{"compound": "Eu2PI", "space_group": "R-3m", "system": "151Eu Mössbauer spectrum", "method": "r²SCAN+rVV10", "Eu isomer shift relative to EuF3 [mm/s]": -10.1, "Eu Mössbauer quadrupole coupling constant e²qQ [mm/s]": 6.60, "principal EFG component V_zz at the Eu site [×10²¹ V/m²]": 5.25, "η_Q(Eu)": 0.00}